First-principles data

Task: estimate the r2SCAN result for Hf5Ru3 (P4/mmm).
Answer: ΔEf -0.6 eV atom⁻¹

Task: estimate the r2SCAN result for YbPtGe2 (Immm).
Answer: ΔEf -0.9 eV atom⁻¹

Task: estimate the r2SCAN result for Zr2Cd (I4/mmm).
Answer: ΔEf -0.1 eV atom⁻¹

Q: What does r2SCAN+rVV10 give for ReTe2 (P-1)?
A: The ΔEf is -0.1 eV atom⁻¹.

Q: What does r2SCAN give for Ba2Nb2TeO10 (Pbca)?
A: The ΔEf is -2.7 eV atom⁻¹.

Q: What does HSE06 give for FeCoNi4 (P21/m) (remark: doubtful: it includes the strain energy of another functional's geometry)?
A: The ΔEf is -0.1 eV atom⁻¹.

Task: estimate the r2SCAN result for Rh5Si3 (Pbam).
Answer: ΔEf -0.8 eV atom⁻¹

Task: estimate the r2SCAN+rVV10 result for La2MgBi5 (Cmmm).
Answer: ΔEf -0.7 eV atom⁻¹